Calculated properties

| Compound | Method | Remark | Result |
|---|---|---|---|
| glassy Te0.72Si0.28 | r²SCAN+rVV10 | a learned potential made the glass; this method failed its lab check; its conductivities tend to be low | κAF(100 K) 0.0986 W/(m K); κAF(150 K) 0.104 W/(m K); κAF(200 K) 0.107 W/(m K); κAF(250 K) 0.108 W/(m K); κAF(400 K) 0.110 W/(m K); κAF(500 K) 0.111 W/(m K) |
| amorphous Ti65Ga13La12Hf10 oxide | r²SCAN+rVV10 | a learned potential made the glass; this method failed its lab check; its conductivities tend to be low | κAF(600 K) 1.20 W/(m K) |
| amorphous As8Se92 | r²SCAN+rVV10 | a learned potential made the glass; this method failed its lab check; its conductivities tend to be low | κAF(100 K) 0.120 W/(m K); κAF(150 K) 0.125 W/(m K); κAF(200 K) 0.127 W/(m K); κAF(250 K) 0.128 W/(m K); κAF(400 K) 0.130 W/(m K); κAF(500 K) 0.130 W/(m K) |
| glassy Si0.66Al0.34Ox | r²SCAN+rVV10 | a learned potential made the glass; this method failed its lab check; its conductivities tend to be low | κAF(600 K) 1.13 W/(m K) |
| glassy silicon zirconium oxynitride (Si0.75Zr0.25ON0.667) | r²SCAN+rVV10 | a learned potential made the glass; this method failed its lab check; its conductivities tend to be low | κAF(600 K) 1.10 W/(m K) |
| glassy Si0.61La0.3B0.09Ox | r²SCAN+rVV10 | a learned potential made the glass; this method failed its lab check; its conductivities tend to be low | κAF(600 K) 0.757 W/(m K) |
| amorphous Al80P20 oxide | r²SCAN+rVV10 | a learned potential made the glass; this method failed its lab check; its conductivities tend to be low | κAF(100 K) 0.469 W/(m K); κAF(150 K) 0.709 W/(m K); κAF(200 K) 0.890 W/(m K); κAF(250 K) 1.02 W/(m K); κAF(400 K) 1.25 W/(m K); κAF(500 K) 1.33 W/(m K) |
| glassy Zn0.46Ga0.32Sn0.22Ox | r²SCAN+rVV10 | a learned potential made the glass; this method failed its lab check; its conductivities tend to be low | κAF(100 K) 0.464 W/(m K); κAF(150 K) 0.610 W/(m K); κAF(200 K) 0.708 W/(m K); κAF(250 K) 0.776 W/(m K); κAF(400 K) 0.882 W/(m K); κAF(500 K) 0.914 W/(m K) |
| glassy Se0.41Te0.25Ge0.24Si0.1 | r²SCAN+rVV10 | a learned potential made the glass; this method failed its lab check; its conductivities tend to be low | κAF(600 K) 0.142 W/(m K) |
| amorphous C-H-Si (28 at.% H and 21 at.% Si, balance C, mass density 2.037 g cm⁻³) | r²SCAN+rVV10 | a learned potential made the glass; the alloy has partly unmixed; this method failed its lab check; its conductivities tend to be low | κAF(600 K) 0.911 W/(m K) |
| glassy Se0.6Te0.34Ge0.06 | r²SCAN+rVV10 | a learned potential made the glass; this method failed its lab check; its conductivities tend to be low | κAF(100 K) 0.124 W/(m K); κAF(150 K) 0.129 W/(m K); κAF(200 K) 0.130 W/(m K); κAF(250 K) 0.131 W/(m K); κAF(400 K) 0.132 W/(m K); κAF(500 K) 0.132 W/(m K) |
| glassy silicon-boron-carbon (19 at.% Si, 17 at.% B and 64 at.% C, ρ = 2.982 g/cm³) | r²SCAN+rVV10 | a learned potential made the glass; this method failed its lab check; its conductivities tend to be low | κAF(600 K) 1.96 W/(m K) |
| glassy Zr0.63Al0.37Ox | r²SCAN+rVV10 | a learned potential made the glass; this method failed its lab check; its conductivities tend to be low | κAF(100 K) 0.483 W/(m K); κAF(150 K) 0.707 W/(m K); κAF(200 K) 0.874 W/(m K); κAF(250 K) 0.995 W/(m K); κAF(400 K) 1.19 W/(m K); κAF(500 K) 1.25 W/(m K) |
| amorphous Si66Mg26La8 oxide | r²SCAN+rVV10 | a learned potential made the glass; this method failed its lab check; its conductivities tend to be low | κAF(600 K) 1.04 W/(m K) |
| glassy silicon calcium oxynitride (Si0.64Ca0.36O1.017N0.415) | r²SCAN+rVV10 | a learned potential made the glass; this method failed its lab check; its conductivities tend to be low | κAF(100 K) 0.444 W/(m K); κAF(150 K) 0.620 W/(m K); κAF(200 K) 0.739 W/(m K); κAF(250 K) 0.821 W/(m K); κAF(400 K) 0.962 W/(m K); κAF(500 K) 1.01 W/(m K) |
| glassy Si0.52B0.25Zr0.23Ox | r²SCAN+rVV10 | a learned potential made the glass; this method failed its lab check; its conductivities tend to be low | κAF(600 K) 0.832 W/(m K) |